Simulation summary

Task: estimate the r²SCAN+rVV10 with HSE06 band edges result for the F<sub>O</sub> defect in palladium selenite (C2/m) (site 8j at 0.22 0.31 0.71).
Answer: zero-phonon line energy E<sub>ZPL</sub> for capture of a hole by the defect with charge 0 1.22 eV, lattice reorganization energy λ (h⁺ capture, initial q = 0) 0.61 eV, average phonon energy ⟨ħω⟩ for hole trapping at a defect of charge 0 29 meV, lower bound on the electron–phonon coupling strength (Huang–Rhys S) for hole capture at defect charge 0 21.3, classical barrier ΔE<sub>b</sub> for non-radiative hole capture in the 0 charge state 0.15 eV and emission peak energy for radiative hole capture in charge state 0 0.60 eV

Q: What does r²SCAN give for CaSi<sub>3</sub> (I4/mmm)?
A: The TCR at 300 K is 0.39 % per K, the ρ(77 K) is 3.3 μΩ-cm, the resistivity of a 8 nm nanowire along the most favorable of the three axes at 300 K is 34 μΩ-cm, the current-weighted MFP at 300 K is 6.8 nm, the Drude lifetime τ<sub>D</sub> at T = 300 K is 8.2 fs and the electronic thermal conductivity from the Wiedemann–Franz law at 300 K is 26 W m⁻¹ K⁻¹.

Q: What does r²SCAN give for the (10-10) surface of Zr3Co2CuAl3 (P-62m) (ending in ZrCuAl over Al and, on the other side, ending in Al over Co)?
A: The averaged surface energy E<sub>surf</sub> is 2.12 J/m^2 and the average tensile surface stress (τ<sub>11</sub> + τ<sub>22</sub>)/2 is 1.7 N/m.

Q: What does r²SCAN and r²SCAN+rVV10 give for MgCd4Te5 (R3m) (remark: signs depend on the cell's orientation)?
A: The electronic EO coefficient r<sub>33</sub>^el is 4.52 pm/V, the electronic EO coefficient r<sub>22</sub>^el is -3.66 pm/V, the electronic EO coefficient r<sub>13</sub>^el is -2.40 pm/V and the electronic EO coefficient r<sub>51</sub>^el is -2.45 pm/V.

Q: What does r²SCAN + SOC give for SrCaGe (Pnma) (remark: The undoped crystal's own electrons and holes change the coefficient by 10 μV/K or more up to 10¹⁸ per cm³ at 600 K and up to 10¹⁹ at 900 K, and the second set's often at heavier doping and lower temperature too. Those values, of which some even have their sign reversed, hang on the gap, and on giving electrons and holes the same relaxation time. r2SCAN usually makes a gap too narrow)?
A: The intrinsic S<sub>aa</sub>(600 K) is 176 μV K⁻¹, the S<sub>b</sub> (undoped, 600 K) is -454 μV K⁻¹, the S<sub>b</sub> (undoped, 900 K) is -323 μV K⁻¹, the c-axis Seebeck coefficient α<sub>c</sub> (undoped, T = 600 K) is -610 μV K⁻¹ and the c-axis Seebeck coefficient α<sub>c</sub> (undoped, T = 900 K) is -446 μV K⁻¹.

Q: What does PBEsol + SOC give for NiAs-type IrSb?
A: The electron-phonon coupling strength is 0.95, the share of the total EPC constant due to the three lowest-frequency phonon branches is 67 %, the critical temperature for superconductivity is 4.7 K, the superconducting Tc from anisotropic theory is 5.0 K, the critical temperature T<sub>c</sub> estimated with McMillan's equation is 4.9 K and the superconducting transition temperature from the Allen–Dynes formula is 5.2 K.

Q: What does r²SCAN with HSE06 band edges give for the F<sub>Se</sub> defect in GeIrSe (P2<sub>1</sub>) (site 2a at 0.34 0.26 0.94)?
A: The emission FWHM at 300 K for electron capture in charge state 0 is 0.31 eV.

Task: estimate the r²SCAN+rVV10 result for CaY<sub>2</sub>Se<sub>4</sub> (Imma) (at 600 K).
Answer: grain-interior phonon thermal conductivity parallel to a at 100 nm grain size 2.1 W m⁻¹ K⁻¹, κ<sub>L</sub> along b in a single 100 nm grain 1.4 W m⁻¹ K⁻¹ and c-axis lattice thermal conductivity of a single 100 nm grain 1.6 W m⁻¹ K⁻¹

Q: What does r²SCAN give for MnFe2Ga3 (Cmmm)?
A: The bulk modulus B is 127 GPa.

Task: estimate the r²SCAN+rVV10 result for plutonium tribromide (C2/m).
Answer: exfoliation energy 15.3 meV/Å², E<sub>exfoliation</sub> 72 meV atom⁻¹, ionisation energy of the monolayer 6.01 eV and monolayer electron affinity 5.36 eV

Q: What does r²SCAN give for amorphous W-Nb-Ni (32 at.% Nb and 18 at.% Ni, balance W) (remark: a learned potential made the glass; some cells are partly ordered)?
A: The specific mass is 13.7 g/cm³.

Task: estimate the r²SCAN+rVV10 result for P4/mmm Sr2Nb5O9(001) on Fm-3m CaO(100).
Answer: closest atomic contact across the interface 2.25 Å and potential step due to the interface dipole 1.09 eV

Q: What does r²SCAN give for Ba<sub>3</sub>NpTi<sub>2</sub>O<sub>9</sub> (P-3m1)?
A: The separation of the two highest valence bands in the VBM spin channel is 0.00 eV.

Task: estimate the r²SCAN+rVV10 result for KCa<sub>2</sub>BiCl<sub>8</sub> (P2/m).
Answer: nearest-neighbour Ca–Cl distance 2.69 Å, nearest-neighbour Bi–Cl distance 2.70 Å and nearest-neighbour K–Cl distance 2.95 Å

Task: estimate the r²SCAN result for Ca<sub>2</sub>Au<sub>3</sub>Al<sub>4</sub>Ge<sub>2</sub> (Cmmm).
Answer: mean Bader charge on calcium atoms 1.43 e, mean Bader charge on gold atoms -2.94 e, mean Bader charge on aluminum atoms 1.80 e and mean Bader charge on germanium atoms -0.62 e

Q: What does r²SCAN + SOC give for YFe<sub>4</sub>Si<sub>6</sub> (I-42m)?
A: The μ<sub>orb</sub> of Fe (spins ∥ [110]) is 0.020 μB and the μ<sub>orb</sub> of Fe (spins ∥ [1 −1 0]) is 0.021 μB.

Task: estimate the r²SCAN+rVV10 result for an As<sub>2</sub>TeS<sub>2</sub>(101) slab (C2/m).
Answer: surface energy 0.22 J/m^2

Q: What does GGA-PBEsol give for Ga<sub>3</sub>AlN<sub>2</sub>P<sub>2</sub> (P3m1) (+1.5% uniaxial strain along [11-20], other dimensions held)?
A: The average nearest-neighbour interatomic distance is 2.052 Å, the minimum first-shell coordination distance d<sub>min</sub> of P is 2.264 Å and the maximum first-shell P–neighbour separation r<sub>max</sub> is 2.358 Å.

Task: estimate the GGA-PBEsol result for V<sub>2</sub>MnFeRu<sub>4</sub> (I4/mmm).
Answer: bulk modulus B 257 GPa

Task: estimate the r²SCAN result for V<sub>7</sub>Ru<sub>6</sub>B<sub>8</sub> (P6/m).
Answer: V 3d orbital occupancy per atom 3.8, vanadium 3d band centre (filled states only, Fermi level at zero) -2.79 eV, Ru 4d orbital occupancy per atom 7.2, ruthenium 4d band centre (filled states only, Fermi level at zero) -3.43 eV, B 2p orbital occupancy per atom 2.6 and boron 2p band centre (filled states only, Fermi level at zero) -5.04 eV

Task: estimate the r²SCAN result for Sc<sub>4</sub>Sb<sub>2</sub>AsTe (P2/m) (remark: metallic, and in good metals electrons carry most of the heat).
Answer: Pugh ratio (K/G) 1.59, longitudinal elastic wave velocity (v<sub>l</sub>) 5.05 km/s, shear-wave speed c<sub>s</sub> 2.95 km/s, average speed of sound 3.28 km/s, θ<sub>D</sub> 337 K and minimum lattice thermal conductivity κ<sub>min</sub> 0.73 W m⁻¹ K⁻¹

Task: estimate the MACE-MPA-0 (machine-learned potential) result for BaB<sub>2</sub>GeO<sub>6</sub> (R-3).
Answer: lowest optical-branch frequency at the BZ center (negative for an imaginary mode) 98.41 1/cm

Q: What does revTPSS give for Mo<sub>2</sub>Si (I4/mcm)?
A: The cell volume per atom is 14.3 A^3/atom.

Task: estimate the HSE result for AgCr<sub>4</sub>NiTe<sub>8</sub> (F-43m) (remark: doubtful).
Answer: calculated band gap 0.00 eV